Simulation summary

As measured, bulk GeO2 (rutile, P42/mnm) has a band gap of 4.68 eV.
Task: estimate the HSE06@PBE result for the rutile GeO$_{2}$(100) surface (thickness t = 6.6 Å).
Answer: computed minimum direct band gap 4.215 eV